Calculated properties

formula; symmetry; functional; result
Hf2CrPt; P4/mmm; r2SCAN; "cell volume V 69.00 Å³; number of formula units Z 1"
Na2TiO3; C2/c; PET-OMAD-S (machine-learned potential); "cell volume V 525.7 Å³; number of atoms in the cell 48"